DFT results

formula; space group; expt.; functional; harmonic phonon heat capacity at 298 K calculated with a machine-learned potential [J/(mol K)]
strontium scandium oxide Sr4ScO5; I4/m; -; PET-OMat, harmonic, at constant volume, on a structure that the potential relaxed and DFT didn't; 220
GaSi5; P-3m1; -; PET-MAD, harmonic, at constant volume, on a structure that the potential relaxed and DFT didn't; 123.0
strontium magnesium indium oxide SrMgIn2O5; Cmcm; -; PET-MAD, harmonic, at constant volume, on a structure that the potential relaxed and DFT didn't; 183.6
Cd4BeO5; Pca21; -; PET-MAD, harmonic, at constant volume, on a structure that the potential relaxed and DFT didn't; 203
platinum germanide Pt4Ge; I4/mmm; -; PET-MAD, harmonic, at constant volume, on a structure that the potential relaxed and DFT didn't; 120.0
scandium zirconium oxide Sc2ZrO5; Cmcm; -; PET-MAD, harmonic, at constant volume, on a structure that the potential relaxed and DFT didn't; 152.0
Mn3WO6; R-3; -; a learned potential, harmonic, at constant volume, without any electrons' part, on a structure that the potential relaxed and DFT didn't; 199
SrScO; P2/m; -; PET-OMat, harmonic, at constant volume, on a structure that the potential relaxed and DFT didn't; 66.3
BaSn intermetallic; Cmcm; -; a learned potential, harmonic, at constant volume, on a structure that the potential relaxed and DFT didn't; 49.0
CaSb2O6; P-31m; -; a learned potential, harmonic, at constant volume, without any electrons' part, on a structure that the potential relaxed and DFT didn't; 161.1
NaTaWN4; Pnma; -; PET-MAD, harmonic, at constant volume, on a structure that the potential relaxed and DFT didn't; 128.8
K4(SeS)(CO3); P3m1; -; a learned potential, harmonic, at constant volume, on a structure that the potential relaxed and DFT didn't; 202
Li2Sr2Ca2Ge2Te4Se3; R-3m; -; a learned potential, harmonic, at constant volume, on a structure that the potential relaxed and DFT didn't; 357
hafnium tin oxide Hf2SnO6; P2_1/c; -; PET-MAD, harmonic, at constant volume, on a structure that the potential relaxed and DFT didn't; 168.3
beta-Ta2N; -; Ta2N (P63/mmc): heat capacity 67.8 J/(mol K) (300 K, bulk material); a learned potential, harmonic, at constant volume, without any electrons' part, on a structure that the potential relaxed and DFT didn't; 60.6
CaAg2 intermetallic; Imma; -; a learned potential, harmonic, at constant volume, without any electrons' part, on a structure that the potential relaxed and DFT didn't; 72.6
Ca2PN3; Cmce; -; a learned potential, harmonic, at constant volume, without any electrons' part, on a structure that the potential relaxed and DFT didn't; 102.6
titanium ruthenium phosphide TiRu2P3; P2_1/c; -; PET-MAD, harmonic, at constant volume, on a structure that the potential relaxed and DFT didn't; 132.0
strontium ruthenium oxide Sr3RuO5; P4/mbm; -; PET-OMat, harmonic, at constant volume, on a structure that the potential relaxed and DFT didn't; 192.6
copper gallium oxide Cu3GaO6; C2/m; -; PET-MAD, harmonic, at constant volume, on a structure that the potential relaxed and DFT didn't; 185
AuSi7(P2O7)8; P-1; -; a learned potential, harmonic, at constant volume, without any electrons' part, on a structure that the potential relaxed and DFT didn't; 1144
Ca2MoCu intermetallic; Pmma; -; PET-OMat, harmonic, at constant volume, on a structure that the potential relaxed and DFT didn't; 96.0
pyrite IrO2; -; IrO2 (P42/mnm): heat capacity 57.3 J/(mol K) (298 K); a learned potential, harmonic, at constant volume, without any electrons' part, on a structure that the potential relaxed and DFT didn't; 50.7
barium cobalt indium oxide BaCoInO4; C2/c; -; PET-OMat, harmonic, at constant volume, on a structure that the potential relaxed and DFT didn't; 147.7